DFT-r2SCAN gives Ca3ZnGa2 [Cmmm] an energy above hull of 52 meV/atom, a cohesive energy of 2.64 eV/atom, a states at Fermi level of 0.49 per eV per atom, an unenhanced Sommerfeld coefficient of 6.90 mJ/(mol K²) and a density of 3.70 g/cm³.

PBEsol+DMFT gives Pt3Pd2Cu [P-3m1] (at 3 gigapascals) an electronic heat capacity coefficient γ of 20.796 mJ/(mol K²).

DFT-r2SCAN predicts that Zr2AlSb3 [P-4m2] has an energy above hull of 0.0 meV/atom, a cohesive energy of 4.42 eV/atom, a states at Fermi level of 0.33 per eV per atom, an unenhanced Sommerfeld coefficient of 4.68 mJ/(mol K²), a density of 7.00 g/cm³ and a formation energy with spin-orbit coupling of -0.648 eV/atom.

PBEsol+DMFT gives a (10-10)-oriented FeB2 surface [P63/mmc] (7.2 Å thick film) an electronic heat capacity coefficient γ of 6.486 mJ/(mol K²).

DFT-r2SCAN gives Y2ScAl2 [Immm] an energy above hull of 31 meV/atom, a cohesive energy of 4.27 eV/atom, a states at Fermi level of 0.55 per eV per atom, an unenhanced Sommerfeld coefficient of 6.45 mJ/(mol K²) and a density of 3.63 g/cm³.

r2SCAN, harmonic gives Ti3PtC2 [P63/mmc] (element: Pt, at: M) a ratio of the lowest phonon gap's upper edge to its lower (1 if there is no gap) by r2SCAN of 1.31, a zero-point energy by r2SCAN of 66.3 meV per atom, a vibrational entropy at 298 K by r2SCAN of 123.6 J/(mol K), a lowest phonon at M (negative if imaginary) by r2SCAN of 58 cm⁻¹, a mean frequency of Pt's vibrations by r2SCAN of 77 cm⁻¹ and a mean force constant of Pt by r2SCAN of 79 N/m.

DFT-r2SCAN gives RhPt2Al3 [P4/mmm] an energy above hull of 96 meV/atom, a cohesive energy of 5.63 eV/atom, a states at Fermi level of 0.34 per eV per atom, an unenhanced Sommerfeld coefficient of 4.74 mJ/(mol K²), a density of 11.33 g/cm³ and a formation energy with spin-orbit coupling of -1.008 eV/atom.

PET-MAD, harmonic, on a structure that the potential relaxed and DFT didn't predicts that BaHfWO6 [Pnnm] has a ratio of the lowest phonon gap's upper edge to its lower (1 if there is no gap) by a learned potential of 1.06, a zero-point energy by a learned potential of 62.9 meV per atom and a vibrational entropy at 298 K by a learned potential of 206.1 J/(mol K).

DFT-r2SCAN predicts that AgZn3Ga3 [P63/m] has an energy above hull of 120 meV/atom, a cohesive energy of 2.16 eV/atom, a states at Fermi level of 0.32 per eV per atom, an unenhanced Sommerfeld coefficient of 5.32 mJ/(mol K²) and a density of 7.41 g/cm³.

DFT-r2SCAN predicts that Ti6Sn2C [P-3m1] has an energy above hull of 7 meV/atom, a cohesive energy of 5.23 eV/atom, a states at Fermi level of 0.57 per eV per atom, an unenhanced Sommerfeld coefficient of 12.15 mJ/(mol K²), a density of 6.01 g/cm³ and a formation energy with spin-orbit coupling of -0.540 eV/atom.

DFT-PBEsol predicts that beta-MoSi2 [P6222] has an entropy at 298.15 K of 60.21 J/(mol K). Experiment gives MoSi2 (I4/mmm) a standard entropy of 65.1 J/(mol K) (298 K).

DFT-r2SCAN gives BaPd2GeAs [I4/mmm] an energy above hull of 53 meV/atom, a cohesive energy of 4.18 eV/atom, a states at Fermi level of 0.38 per eV per atom, an unenhanced Sommerfeld coefficient of 4.45 mJ/(mol K²) and a density of 7.84 g/cm³.

DFT-r2SCAN predicts that Sc8Rh2Al [Imm2] has an energy above hull of 60 meV/atom, a cohesive energy of 4.71 eV/atom, a states at Fermi level of 0.68 per eV per atom, an unenhanced Sommerfeld coefficient of 17.6 mJ/(mol K²) and a density of 4.27 g/cm³.

DFT-r2SCAN gives MgPtAl5 [P4/mmm] an energy above hull of 68 meV/atom, a cohesive energy of 4.00 eV/atom, a states at Fermi level of 0.30 per eV per atom, an unenhanced Sommerfeld coefficient of 4.97 mJ/(mol K²), a density of 4.87 g/cm³ and a formation energy with spin-orbit coupling of -0.376 eV/atom.

DFT-r2SCAN gives Ni5Ge3 [C2/c] a vibrational entropy (50 K) of 22.4 J/(mol K), a vibrational entropy (100 K) of 80.0 J/(mol K), a vibrational entropy (200 K) of 183.2 J/(mol K), a vibrational entropy (298 K) of 254.4 J/(mol K), a vibrational entropy (600 K) of 388.8 J/(mol K) and a vibrational entropy (1000 K) of 489.6 J/(mol K).

r2SCAN+rVV10 gives CuAlTe2 [I-42d] a volume at 300 K of 27.26 Å³/atom, a density at 300 K of 5.27 g/cm³, a static bulk modulus of 59 GPa, a bulk modulus at 0 K of 58 GPa, a bulk modulus at 300 K of 57 GPa and a heat capacity at constant pressure at 300 K of 94.4 J/(mol K). As measured, it has a density of 5.5 g/cm³ (chalcopyrite).